| Compound | Space group | Method | Remark | Result |
|---|---|---|---|---|
| HgCsBr3 | P3121, trigonal | r²SCAN+rVV10 | has imaginary modes | lowest phonon frequency ω_min (imaginary shown as negative) -9 cm⁻¹; upper limit of the phonon spectrum 219 cm⁻¹; highest zone-center longitudinal optical phonon frequency 219 cm⁻¹ |
| keatite silica | - | r2SCAN | has imaginary modes | lowest phonon frequency ω_min (imaginary shown as negative) -41 cm⁻¹; upper limit of the phonon spectrum 1285 cm⁻¹; highest zone-center longitudinal optical phonon frequency 1285 cm⁻¹ |
| rubidium tetrachlorogallate | Pnma, orthorhombic | r²SCAN+rVV10 | has imaginary modes | lowest phonon frequency ω_min (imaginary shown as negative) -27 cm⁻¹; upper limit of the phonon spectrum 410 cm⁻¹; highest zone-center longitudinal optical phonon frequency 410 cm⁻¹ |
| AgTiF5 | Immm | r2SCAN | has imaginary modes | lowest phonon frequency ω_min (imaginary shown as negative) -34 cm⁻¹; upper limit of the phonon spectrum 749 cm⁻¹; highest zone-center longitudinal optical phonon frequency 749 cm⁻¹ |
| HgC10N2H8Br2 | Cmmm, orthorhombic | r²SCAN+rVV10 | has imaginary modes | lowest phonon frequency ω_min (imaginary shown as negative) -83 cm⁻¹; upper limit of the phonon spectrum 3203 cm⁻¹; highest zone-center longitudinal optical phonon frequency 3203 cm⁻¹ |
| IrYLaO6 | P-31c, trigonal | r2SCAN | has imaginary modes | lowest phonon frequency ω_min (imaginary shown as negative) -32 cm⁻¹; upper limit of the phonon spectrum 716 cm⁻¹ |
| VAgF6 | C2/m, monoclinic | r2SCAN | has imaginary modes | lowest phonon frequency ω_min (imaginary shown as negative) -32 cm⁻¹; upper limit of the phonon spectrum 722 cm⁻¹; highest zone-center longitudinal optical phonon frequency 717 cm⁻¹ |
| VTaScO6 | P42nm, tetragonal | r²SCAN+U | has imaginary modes | lowest phonon frequency ω_min (imaginary shown as negative) -86 cm⁻¹; upper limit of the phonon spectrum 840 cm⁻¹ |
| Ba4Nb3O12 | P63mc | r2SCAN | has imaginary modes | lowest phonon frequency ω_min (imaginary shown as negative) -31 cm⁻¹ |
| cesium platinide | P63/mmc, hexagonal | r2SCAN | has imaginary modes | lowest phonon frequency ω_min (imaginary shown as negative) -26 cm⁻¹; upper limit of the phonon spectrum 92 cm⁻¹; highest zone-center longitudinal optical phonon frequency 86 cm⁻¹ |
| InBa2SbS5 | Cmc21, orthorhombic | r²SCAN+rVV10 | has imaginary modes | lowest phonon frequency ω_min (imaginary shown as negative) -92 cm⁻¹; upper limit of the phonon spectrum 345 cm⁻¹; highest zone-center longitudinal optical phonon frequency 344 cm⁻¹ |